DFT results

With HSE12s, we obtain for orthorhombic AsSb in #51 (ordered, space group Pmma, 33% unlike pairs) (remark: doubtful) a density of states within about 0.4 eV of the Fermi level of 0.144 states/eV per atom.
With r2SCAN+rVV10, we obtain for orthorhombic Ni3PdV2 in #25 a density of states within about 0.4 eV of the Fermi level of 0.819 states/eV per atom.
With HSE06, we obtain for hexagonal C2Cr2TaTi in #194 (remark: doubtful: the cells may be in different spin or electronic states, so their differences needn't come from the stated change) a density of states within about 0.4 eV of the Fermi level of 0.552 states/eV per atom.
Calculations on monoclinic S5SeSn3TaTe2 in #6 with LDA yield a density of states within about 0.4 eV of the Fermi level of 0.242 states/eV per atom.
Calculations on monoclinic Ag4Fe2SSe7Sn2 in #6 (pressurized to 2 GPa) with LDA yield a density of states within about 0.4 eV of the Fermi level of 0.433 states/eV per atom and a largest spin moment on one atom of 2.980 μB.
Calculations on hexagonal N6VW5 in #187 with HSE06 yield a density of states within about 0.4 eV of the Fermi level of 0.412 states/eV per atom.
With BEEF-vdW, we obtain for orthorhombic Mo2TaTe8Ti in #25 a density of states within about 0.4 eV of the Fermi level of 0.664 states/eV per atom.
Calculations on S substituting for O (next to 2 Ru and 1 W) in RuWO5 in Amm2 (1 in 20) with r2SCAN+rVV10 (remark: doubtful: the cells may differ in a second way, such as a distortion that only some of them made, so their differences needn't come from the stated change) yield a density of states within about 0.4 eV of the Fermi level of 0.216 states/eV per atom.